Computed values

With r²SCAN+rVV10, we obtain for YPdTe [F-43m] a unit cell volume (Z = 4) of 288.0 Å³. Calculations on In2AlTi6N3 [C2/m] with SG4 yield a unit cell volume (Z = 2) of 328.7 Å³ and a volume per atom of 13.69 Å³.